{"formula": "BaPd2Cu3", "sg": "No. 191", "xc": "r²SCAN", "energy above hull (E_hull) [meV/atom]": 88, "atomization energy per atom [eV atom⁻¹]": 3.89, "total density of states (TDOS) at E_F [per eV per atom]": 0.29, "unrenormalized Sommerfeld coefficient γ_0 [mJ/(mol K²)]": 4.08, "ρ [g/cc]": 8.48}
{"formula": "MnFe4", "sg": "No. 69", "xc": "r²SCAN", "energy above hull (E_hull) [meV/atom]": 86, "atomization energy per atom [eV atom⁻¹]": 4.29, "total density of states (TDOS) at E_F [per eV per atom]": 0.78, "unrenormalized Sommerfeld coefficient γ_0 [mJ/(mol K²)]": 9.15, "ρ [g/cc]": 7.64}
{"formula": "Hf2Ta2C3N", "sg": "No. 47", "xc": "GGA-PBEsol", "lowest ω_opt(Γ) (< 0 if imaginary) [cm-1]": 111.1, "average linear thermal expansion coefficient at room temperature [ppm/°C]": 5.552, "overall Grueneisen parameter (T = 300 K)": 1.777, "C_P(T = 300 K) [J/(mol K)]": 152.64, "entropy (298.15 K) [J/(mol K)]": 166.88}
{"formula": "La2RuRh4B4", "sg": "Fmmm", "xc": "r²SCAN", "energy above hull (E_hull) [meV/atom]": 0.0, "atomization energy per atom [eV atom⁻¹]": 6.26, "total density of states (TDOS) at E_F [per eV per atom]": 0.15, "unrenormalized Sommerfeld coefficient γ_0 [mJ/(mol K²)]": 3.7, "ρ [g/cc]": 8.85}